Simulation summary

crystal, symmetry, method, wavelength of the dip in R(λ) [nm], reflectance R(λ_dip) [%]
La3YMg4, No. 123, r2SCAN, 510, 52
CaPdGa2Al4, No. 123, r2SCAN, 570, 46